{"formula": "ScIn5B2N8", "sg": "P3m1", "xc": "TM", "remark": "doubtful: the gap is so narrow that the bands may be inverted", "conduction-band effective mass [m_e]": 0.07}
{"formula": "AlGeBi", "sg": "P2/m", "xc": "r2SCAN+rVV10", "theoretical energy gap [eV]": 0.00}
{"formula": "CsICl6", "sg": "R-3", "xc": "TASK", "theoretical lowest direct bandgap [eV]": 3.223}
{"formula": "GdNbO4(010) deposited on cubic ZrO2(110)", "xc": "r2SCAN+rVV10", "interfacial work of separation [J/m^2]": 1.62, "shortest interatomic distance across the interface [Å]": 2.16, "dipole potential step across the interface [eV]": 0.69}
{"formula": "Be2GeSiN4 (110) surface", "sg": "I-4", "case": "BeSiN2 termination above BeGeN2, from the bulk band edges", "xc": "DFT-HSE06", "E_vac − E_CBM [eV]": 2.75}
{"formula": "SrTbAuTe3", "sg": "Cmcm", "xc": "r2SCAN+rVV10", "zz component of the Sr electric-field-gradient tensor in its principal axis system [×10²¹ V/m²]": -1.97, "Sr quadrupolar asymmetry parameter η_Q": 0.04, "magnitude of e²qQ/h at the Sr site [MHz]": 14.5, "highest Sr NQR frequency [MHz]": 2.42}
{"formula": "VCuGa", "sg": "I4mm", "xc": "DFT-r2SCAN", "mean Bader basin volume V_Bader of V [Å^3]": 11.6, "mean Bader basin volume V_Bader of Cu [Å^3]": 13.6, "mean Bader basin volume V_Bader of Ga [Å^3]": 14.7}
{"formula": "amorphous Ga30As21Se49", "xc": "r2SCAN with HSE06's shift", "remark": "a learned potential made the glass; this method failed a lab check: Tauc gap, between like materials", "theoretical optical band gap E_g from the Tauc plot [eV]": 1.606}
{"formula": "La2Rh2In", "sg": "P4/mbm", "xc": "DFT-r2SCAN", "real part of the dielectric function at 633 nm": -2.9, "Im(ε) at 633 nm": 20}
{"formula": "SbSeF", "sg": "P3m1", "case": "F vacancy", "xc": "DD-RSH-CAM", "remark": "The perfect crystal gains by a distortion that a defect or a carrier set off in another calculation, so it is probably unstable at 0 K, and these numbers are for the undistorted form", "charge-state transition level (+1/0) referenced to the VBM [eV]": 1.32, "charge-state transition level (+1/0) under the CBM [eV]": 0.00}
{"formula": "Cd4SSe2Te", "sg": "R3m", "xc": "TM", "remark": "doubtful: it includes the strain energy of another functional's geometry", "formation energy from the elements [eV atom⁻¹]": -0.46}
{"formula": "NaDy(SO4)2·H2O", "sg": "P3121", "xc": "DFT-r2SCAN", "oxygen 2p occupation number per atom": 4.9, "oxygen 2p band centre (filled states only, valence band top at zero) [eV]": -2.77}
{"formula": "NaTlIn2Br8", "sg": "R32", "xc": "r2SCAN+rVV10", "electron mass m* in the basal (ab) plane [m_e]": 0.51, "effective mass of electrons along the crystallographic c axis [m_e]": 1.3}
{"formula": "CuBeAsO4", "sg": "I-4", "xc": "r2SCAN shifted to the HSE06 gap", "theoretical excess of the optical onset over the energy gap [eV]": 0.60, "photon energy at which the direct absorption coefficient reaches 10 μm⁻¹ [eV]": 4.39, "direct optical absorption coefficient α at λ = 589 nm [per μm]": 0.00, "ideal solar cell efficiency η (thickness L = 0.5 μm, direct absorption) [%]": 6.4}
{"formula": "zinc-blende GaAs", "sg": "F-43m", "case": "on the r2SCAN structure", "experiment": "refractive index = 3.37 (near infrared)", "xc": "r2SCAN with independent particles and r2SCAN's gap", "remark": "at long wavelengths", "optical index n": 3.42, "birefringence δ": 0.000}
{"formula": "Co2Ni2Pt3", "sg": "C2/m", "xc": "DFT-r2SCAN", "ρλ along the worst axis [×10⁻¹⁶ Ω m²]": 12.2, "degree of transport spin polarisation [%]": 49}
{"formula": "Ta0.75W0.25S2", "sg": "R3m", "case": "random solid solution", "xc": "r2SCAN+rVV10", "mean absolute spin magnetic moment within Ta atomic spheres [μ_B]": 0.11}
{"formula": "Cu4TiTe4", "sg": "I-42m", "xc": "DFT-r2SCAN", "r2SCAN E_g w/o SOC [eV]": 1.08}
{"formula": "Ta3Te2", "sg": "I4/mmm", "xc": "PBEsol with the coupling to phonons, with spin-orbit coupling", "Sommerfeld coefficient with SOC [mJ/(mol K²)]": 9.05}
{"formula": "Sr7Mn6O18(O2)", "sg": "Amm2", "xc": "DFT-r2SCAN", "crystal density [g/cm³]": 5.01, "formation energy with respect to competing phases [meV/atom]": 61, "atomisation energy per atom [eV atom⁻¹]": 5.22}
{"formula": "amorphous Si33.33O66.67", "case": "Os incorporated on the Si site, site-averaged", "xc": "DFT-HSE06", "remark": "this method failed its lab check; a learned potential made the glass; HSE06 spreads holes too much in silica", "effective on-site correlation energy U at charge +1 [eV]": 2.12, "effective on-site correlation energy U at charge 0 [eV]": 1.77, "effective on-site correlation energy U at charge -1 [eV]": 2.58}
{"formula": "LiAg2NbSe2S2", "sg": "P2", "xc": "DFT-PBEsol", "formation energy from the elements [eV atom⁻¹]": -0.65}
{"formula": "NbMnNiPt", "sg": "Pmmm", "xc": "DFT-r2SCAN", "Nb 4d PDOS at E_F (states/eV/Nb atom)": 0.37, "Mn 3d PDOS at E_F (states/eV/Mn atom)": 0.27, "Ni 3d PDOS at E_F (states/eV/Ni atom)": 0.31, "Pt 5d PDOS at E_F (states/eV/Pt atom)": 0.15}
{"formula": "K2Ga4O7", "sg": "P-31m", "xc": "DFT-r2SCAN", "energy separation between the two highest valence bands [eV]": 0.00}
{"formula": "ZrTi2Sb3", "sg": "Pmc2_1", "xc": "DFT-r2SCAN", "C11 [GPa]": 147, "C12 [GPa]": 62.8, "C13 [GPa]": 67.8, "C22 [GPa]": 128, "C23 [GPa]": 62.2, "C33 [GPa]": 134}
{"formula": "Co2Rh9Pt", "sg": "P4/mmm", "xc": "r2SCAN + SOC", "local orbital moment on Co for spin quantisation along the c axis [μ_B]": 0.069, "Co orbital magnetic moment (spin quantization axis along a) [μ_B]": 0.073}
{"formula": "ε-gallium telluride", "experiment": "GaTe (C2/m): electronic permittivity = 6.2", "xc": "r2SCAN+rVV10 shifted to the HSE06 gap", "refractive index extrapolated to infinite wavelength": 2.98, "electronic dielectric constant": 8.88, "index of refraction at 589 nm": 3.36, "zero-frequency electronic birefringence Δn(0)": 0.117, "refractive-index anisotropy at 589 nm": 0.136, "photon energy at which the direct absorption coefficient reaches 1 μm⁻¹ [eV]": 1.96}
{"formula": "CdHgAs2P2", "sg": "C222", "case": "2:2 superlattice", "xc": "DFT-r2SCAN", "crystal density [g/cm³]": 6.021, "⟨d_NN⟩ [Å]": 2.398, "length of lattice vector a [Å]": 11.18, "b-axis length [Å]": 11.19, "cell parameter along the c axis [Å]": 4.630, "average distance between As and its 4 nearest neighbours [Å]": 2.548}
{"formula": "Nb3CrRu2", "sg": "Cmmm", "xc": "DFT-r2SCAN", "reflectance at 450 nm [%]": 58, "reflectance at 550 nm [%]": 62, "reflectance at 633 nm [%]": 63, "reflectance at 650 nm [%]": 63}
{"formula": "RbCuSe4", "sg": "P2_12_12_1", "xc": "r2SCAN+rVV10", "compression modulus [GPa]": 21}
{"formula": "Mg5ZnSn6Sb12 (107) surface", "sg": "I-4", "xc": "DFT-r2SCAN", "surface energy [J/m^2]": 0.54}
{"formula": "Sr3CaTi4O12", "sg": "C2", "case": "mobile electrons", "xc": "r2SCAN + SOC", "Seebeck coefficient S at T = 900 K and doping concentration 1e+18 cm⁻³ [μV/K]": -768, "Seebeck coefficient S at T = 900 K and doping concentration 1e+19 cm⁻³ [μV/K]": -570, "Seebeck coefficient S at T = 900 K and doping concentration 1e+20 cm⁻³ [μV/K]": -373, "Seebeck coefficient S at T = 900 K and doping concentration 1e+21 cm⁻³ [μV/K]": -181}